Computed values

[PET-OMAD-S (machine-learned potential)] HfSn2TiS8 (C2/m): cell volume V = 524.3 Å³, number of atoms in the cell = 24
[r2SCAN] Tc3Si (P4_2/n): cell volume V (32 atoms) = 443.2 Å³, volume per atom = 13.85 Å³
[PET-OMAD-S (machine-learned potential)] ZrTaNb6 (Amm2): volume of the conventional unit cell (16 atoms) = 287.7 Å³
[r2SCAN+rVV10] LiCd2Zn2AlS6 (P1): cell volume V (Z = 1) = 256.0 Å³
[r2SCAN+rVV10] Ba2Mn2P2O (P6_3/mmc): unit cell volume = 315.1 Å³, number of formula units Z = 2
[PET-OMat-S (machine-learned potential)] Sc3Ga2Al3N8 (Pm): unit cell volume = 196.5 Å³, number of formula units Z = 1
[PBEsol] GaBP2 (P3m1): cell volume = 62.24 Å³, number of atoms in the cell = 4
[r2SCAN] V3PtB4 (Pmmm): volume of the conventional unit cell (Z = 1) = 75.30 Å³
[optB86b-vdW] Ge2TeI2 (R-3m): unit cell volume (hexagonal axes) = 479.4 Å³, number of atoms in the cell = 15
[r2SCAN+rVV10] GeVTe3 (P-1): unit-cell volume (10 atoms) = 281.9 Å³
[MS1] Ta4GaSe4S4 (F-43m): cell volume V = 1101 Å³, number of formula units Z = 4
[r2SCAN+D4] S2O3Cl4 (P1): unit-cell volume (Z = 1) = 193.0 Å³, volume per atom = 21.45 Å³
[SG4] CaMg2CdO4 (Cmmm): conventional cell volume = 186.4 Å³, number of atoms in the cell = 16
[PET-OMATPES (a learned potential that was trained on r2SCAN), at its own relaxed structure and not DFT's] NaH (sodium hydride) (Fm-3m): unit cell volume (Z = 4) = 108.8 Å³
[BEEF-vdW] RhInSn (Ima2): unit-cell volume = 248.5 Å³, number of formula units Z = 4
[r2SCAN] YScO3 (yttrium scandate) (Imma): cell volume V (20 atoms) = 251.7 Å³, volume per atom = 12.59 Å³
[LDA] Al3GaN4 (Pm-3m): volume of the unit cell = 67.19 Å³, number of formula units Z = 1
[HSE06] BaSrCuAg (F-43m): volume of the unit cell = 506.3 Å³, number of formula units Z = 4
[PET-OMat-S (machine-learned potential)] Rb4CrS4 (P-43m): unit-cell volume (9 atoms) = 300.2 Å³, volume per atom = 33.35 Å³
[r2SCAN] β-lithium stannate: cell volume V = 476.6 Å³, number of formula units Z = 8
[SG4] Ni4Sn3Sb (Cm): unit cell volume (16 atoms) = 267.1 Å³, volume per atom = 16.70 Å³
[PET-OMAD-S (machine-learned potential)] Au2Ag (Immm): volume of the unit cell = 101.1 Å³, number of atoms in the cell = 6, volume per atom = 16.85 Å³
[PET-OMat-S (machine-learned potential)] TaTiNbW4Cr (Cm): unit-cell volume (Z = 2) = 257.7 Å³
[r2SCAN] ScZr2TaO8 (P-1): unit cell volume (24 atoms) = 260.9 Å³